Simulation summary

- ZnInS2 (P-3m1): r²SCAN+rVV10 unit cell volume 172.9 Å³, number of formula units Z 2
- Ta2MoS6 (Cm): optB86b-vdW cell volume V (18 atoms) 337.0 Å³
- barium hafnium sulfide (BaHfS3) (P63/mmc): r²SCAN+rVV10 unit cell volume (10 atoms) 249.8 Å³
- Ta2MoFe (Fm-3m): PET-OMat-S (machine-learned potential) unit-cell volume (Z = 4) 248.9 Å³
- Ag3Ir(CN)6 (P-31m): DFT (r2SCAN) unit cell volume (Z = 1) 301.3 Å³, volume per atom 18.83 Å³
- La6As3PS2 (C2/m): r²SCAN+rVV10 unit cell volume 665.5 Å³, number of atoms in the cell 24
- ordered Hf0.5Ti0.5Au (P4mm): DFT (LDA) volume of the unit cell 68.77 Å³, number of atoms in the cell 4
- rhombohedral Sb (R-3m): DFT (r2SCAN) conventional cell volume (hexagonal axes, 6 atoms) 188.9 Å³
- Pb4Bi4Se5Te5 (Pm): r²SCAN+rVV10 volume of the conventional unit cell 571.8 Å³, number of formula units Z 1
- BeBrF (Pbcm): rev-vdW-DF2 cell volume V (Z = 4) 235.7 Å³
- Al4P3As (R3m): DFT (LDA) cell volume V (hexagonal axes) 494.4 Å³, number of formula units Z 3, volume per atom 20.60 Å³
- SrSn4Se2S3 (Imm2): PET-OMAD-S (machine-learned potential) volume of the unit cell 509.3 Å³, number of atoms in the cell 20, volume per atom 25.46 Å³
- BaRhO3 (Pm-3m): DFT (r2SCAN) volume of the unit cell (Z = 1) 65.05 Å³
- SnGe2SiO8 (Immm): TM unit cell volume 235.3 Å³, number of formula units Z 2
- layered lithium niobite: SevenNet-l3i5 (machine-learned potential) unit-cell volume (Z = 2) 79.21 Å³, volume per atom 9.901 Å³
- Ca5PdCu4 (P4/mmm): DFT (LDA) unit cell volume (10 atoms) 202.0 Å³